DFT results

Formula & Space group & Theory & Result \\
\hline
In4P2AsSb & P3m1 & CHGNet 0.3.0 (machine-learned potential) & unit-cell volume (8 atoms) 234.6 Å³ \\
ScAgSi & P-62m & MACE-MPA-0 (machine-learned potential) & unit-cell volume (9 atoms) 161.6 Å³ \\
Ga2PAs & P-4m2 & optB88-vdW & unit-cell volume 181.5 Å³; number of formula units Z 2 \\
SnWO5 & I4mm & SevenNet-l3i5 (machine-learned potential) & unit-cell volume (Z = 2) 269.5 Å³ \\
vacancy-ordered double perovskite rubidium hexabromostannate & - & r2SCAN+rVV10 & unit-cell volume 1187 Å³; number of formula units Z 4 \\
GdFeO3-type BiRhO3 & - & r2SCAN+rVV10 & unit-cell volume 241.0 Å³; number of atoms in the cell 20 \\
LaNi4Ag & P-6m2 & DFT-r2SCAN & unit-cell volume (Z = 1) 92.52 Å³ \\
BaSrBiTaO6 & #146 & DFT-r2SCAN & unit-cell volume (hexagonal axes) 461.2 Å³; number of formula units Z 3; volume per atom 15.37 Å³ \\
manganese tungstate & #88 & r2SCAN+U & unit-cell volume (24 atoms) 277.2 Å³ \\
PdAuSn & #216 & DFT (LDA) & unit-cell volume 239.4 Å³; number of atoms in the cell 12 \\
In3AlAs4 & Amm2 & MACE-MPA-0 (machine-learned potential) & unit-cell volume 447.5 Å³; number of atoms in the cell 16; volume per atom 27.97 Å³ \\
Na3CaNb4O12 & #6 & r2SCAN+rVV10 & unit-cell volume (Z = 1) 234.8 Å³; volume per atom 11.74 Å³ \\
hafnium trichloride & #193 & PBE+D3(BJ) & unit-cell volume (8 atoms) 203.3 Å³; volume per atom 25.41 Å³ \\
YTaIr2Sb2 & #31 & DFT-PBEsol & unit-cell volume 251.9 Å³; number of atoms in the cell 12 \\
NdSmO2(O2) & #8 & DFT-r2SCAN & unit-cell volume 170.6 Å³; number of atoms in the cell 12; volume per atom 14.22 Å³ \\
Hg5Se4S & R3m & DFT-r2SCAN & unit-cell volume (hexagonal axes, 30 atoms) 864.9 Å³ \\
CdScSe2 & #166 & DFT-HSE06 & unit-cell volume (hexagonal axes, 12 atoms) 277.8 Å³; volume per atom 23.15 Å³ \\
Zr2CoNiSi4 & #6 & CHGNet 0.3.0 (machine-learned potential) & unit-cell volume 119.5 Å³; number of atoms in the cell 8 \\
Y5Sn4 & #193 & DFT-r2SCAN & unit-cell volume 497.3 Å³; number of atoms in the cell 18 \\
Ag2Zn3In3 & #155 & DFT-HSE06 & unit-cell volume (hexagonal axes) 467.4 Å³; number of formula units Z 3 \\
LiPa7As4S12 & #1 & DFT-r2SCAN & unit-cell volume 590.2 Å³; number of formula units Z 1 \\
ScPtAuCu & #47 & DFT-PBEsol & unit-cell volume 61.94 Å³; number of formula units Z 1 \\
HfSc3Ta4Ga4 & I4mm & DFT-PBEsol & unit-cell volume 449.1 Å³; number of atoms in the cell 24 \\
Nd2NiRh3Ge4 & P-4m2 & DFT-r2SCAN & unit-cell volume (Z = 1) 177.9 Å³; volume per atom 17.79 Å³ \\
Ag2CdSiSeTe3 & #8 & DFT-HSE06 & unit-cell volume (16 atoms) 482.9 Å³ \\
Zr2TiN3 & P-3m1 & DFT-PBEsol & unit-cell volume (Z = 1) 65.94 Å³ \\
BaCaHf2O6 & #121 & DFT-PBE & unit-cell volume (20 atoms) 280.9 Å³; volume per atom 14.04 Å³ \\
FeCoPdNi & #47 & vdW-DF-cx & unit-cell volume 47.63 Å³; number of atoms in the cell 4 \\
LiNdTi2O6 & #26 & DFT-HSE06 & unit-cell volume 223.4 Å³; number of formula units Z 2 \\
V7Ir & #139 & PET-OMat-S (machine-learned potential) & unit-cell volume 215.1 Å³; number of formula units Z 2 \\
MgCdTe2 & #115 & PET-OMAD-S+D3(BJ) (machine-learned potential) & unit-cell volume 130.0 Å³; number of formula units Z 1; volume per atom 32.51 Å³ \\
Al4Si2SeS & #5 & DFT-PBEsol & unit-cell volume 357.7 Å³; number of formula units Z 2; volume per atom 22.36 Å³ \\